formula & symmetry & case & method & remark & result \\
\hline
L11 CoPt & - & double counting: fixed, bands: r2scan, kelvin: 600 & r2SCAN+DMFT at 600 K with a fixed double counting, paramagnetic, with an assumed rate for phonons & - & resistivity at 600 K by DMFT 28 μΩ cm \\
Fe$_{2}$B$_{7}$ & Pbam & - & r2SCAN+DMFT at 600 K with a fixed double counting, paramagnetic, with an assumed rate for phonons & with mostly assumed scattering & resistivity at 600 K by DMFT 188 μΩ cm; paramagnet's Seebeck coefficient at 600 K by DMFT 1 μV/K \\